First-principles data

With r2SCAN+U, we obtain for Sr3MoO6 (R-3) a cell volume (hexagonal axes, Z = 6) of 956.4 Å³. Calculations on tetragonal FeSmSrO4 (I4mm) with DFT-HSE06 yield a cell volume (14 atoms) of 181.7 Å³. With DFT (LDA), we obtain for monoclinic ZrRb2ClI3Br2 (Cm) a cell volume of 612.1 Å³, a number of formula units Z of 2 and a volume per atom of 34.01 Å³. With r2SCAN+rVV10, we obtain for rhombohedral SnPbBr4 (R-3m) a cell volume (hexagonal axes, Z = 3) of 617.2 Å³. Calculations on tetragonal Ba2K2AsP (P-4m2) with mBEEF yield a cell volume (6 atoms) of 231.1 Å³. With PET-OMAD-S (machine-learned potential), we obtain for InAu2Sb3 (P3m1) a cell volume of 181.3 Å³ and a number of atoms in the cell of 6. With rMS-RPBEl, we obtain for orthorhombic ZnCo2Si (Cmmm) a cell volume (8 atoms) of 87.60 Å³ and a volume per atom of 10.95 Å³. Calculations on orthorhombic BeLi2F4 (Pbam) with r2SCAN0 yield a cell volume of 109.6 Å³ and a number of atoms in the cell of 14. Calculations on Sr2SnTiO6 (Amm2) with DFT-PBE yield a cell volume of 263.2 Å³ and a number of atoms in the cell of 20. Calculations on orthorhombic BiAgCa (Pnma) with DFT-HSE06 yield a cell volume (Z = 4) of 322.1 Å³. With DFT-PBE, we obtain for monoclinic Cd2SSe (Cm) a cell volume (8 atoms) of 222.8 Å³ and a volume per atom of 27.85 Å³. With DFT-HSE06, we obtain for cubic Lu4C3 (I-43d) a cell volume (Z = 4) of 446.3 Å³ and a volume per atom of 15.94 Å³. With GFN1-xTB (tight binding), we obtain for luzonite-type AlGa3As4 a cell volume (8 atoms) of 187.2 Å³. Calculations on CdZn4Se5 (R3m) with DFT-HSE06 yield a cell volume (hexagonal axes) of 727.9 Å³ and a number of formula units Z of 3. Calculations on orthorhombic SnGeSeS (Pmc21) with optB86b-vdW yield a cell volume of 190.3 Å³, a number of formula units Z of 2 and a volume per atom of 23.79 Å³. With r2SCAN+U, we obtain for monoclinic Cr20O29S (C2) a cell volume of 993.0 Å³ and a number of formula units Z of 2. Calculations on purple plague (Al2Au) with DFT-r2SCAN yield a cell volume of 217.3 Å³ and a number of atoms in the cell of 12. With DFT-r2SCAN, we obtain for monoclinic Al5Cu2Ag2Ni (Cm) a cell volume (20 atoms) of 298.4 Å³. Calculations on monoclinic SnSiO4 (C2) with SevenNet-l3i5 (machine-learned potential) yield a cell volume of 462.0 Å³, a number of atoms in the cell of 24 and a volume per atom of 19.25 Å³. Calculations on tetragonal Pt5Fe4 (I4/mmm) with EAM (force field) yield a cell volume of 234.5 Å³ and a number of atoms in the cell of 18. Calculations on trigonal GaBNP (P3m1) with DFT-r2SCAN yield a cell volume (Z = 1) of 47.24 Å³ and a volume per atom of 11.81 Å³. With optB88-vdW, we obtain for cubic NbAlPb2O6 (Fm-3m) a cell volume of 496.3 Å³ and a number of formula units Z of 4. Calculations on rhombohedral VCrS3 (R-3) with DFT-r2SCAN yield a cell volume (hexagonal axes, 30 atoms) of 519.6 Å³. With rev-vdW-DF2, we obtain for α-WSi2 a cell volume (6 atoms) of 81.66 Å³. Calculations on Li (Im-3m) with DFT-HSE06 yield a cell volume of 41.36 Å³, a number of atoms in the cell of 2 and a volume per atom of 20.68 Å³. Calculations on trigonal W2Nb (P-3m1) with DFT-r2SCAN yield a cell volume of 49.39 Å³ and a number of formula units Z of 1. With r2SCAN+rVV10, we obtain for monoclinic HfMnCu2S4 (Cc) a cell volume of 569.0 Å³ and a number of atoms in the cell of 32. With PET-OMAD-S (machine-learned potential), we obtain for orthorhombic MoNb11 (Cmmm) a cell volume (Z = 2) of 415.9 Å³. With DFT-HSE06, we obtain for monoclinic GaInCu2Se3S (Cm) a cell volume of 361.2 Å³ and a number of formula units Z of 2. Calculations on tetragonal In5N4P (I-4m2) with DFT-PBEsol yield a cell volume (Z = 2) of 344.0 Å³. With DFT-r2SCAN, we obtain for tetragonal CdPbF4 (P4/mmm) a cell volume (6 atoms) of 90.00 Å³. With DFT-PBEsol, we obtain for rhombohedral ZrScPSe (R3m) a cell volume (hexagonal axes, Z = 3) of 228.0 Å³.